Calculations on YbLuO2Cl2 in P2/m, #10 with rev-vdW-DF2 yield an average distance between Yb and its 4 nearest neighbours of 2.214 Å and an average distance between Lu and its 4 nearest neighbours of 2.222 Å.